DFT results

| Formula | Symmetry | System | Functional | Remark | Result |
|---|---|---|---|---|---|
| LiNO3 | R-3c | at 300 K | r2SCAN | - | cubic anharmonicity of the forces at classical thermal amplitudes as a percentage of the harmonic term 14 |
| tetragonal SmSF | No. 129 | - | r²SCAN with spin–orbit coupling | - | thermopower of the undoped material at 900 K assuming DOS-proportional scattering -845 μV K⁻¹ |
| triclinic C6H11NO2 | No. 2 | +0.5% uniaxial strain along [010] | HSE06+D3(BJ) | doubtful: a label or description may not fit the structure that was computed | calculated minimum vertical band gap 6.611 eV; reciprocal of the direction-averaged inverse hole effective mass 3.583 m_e |
| Sr2AlSbSe5 | Cmc21 | - | r²SCAN with spin–orbit coupling | - | r2SCAN band gap with spin-orbit coupling 1.55 eV |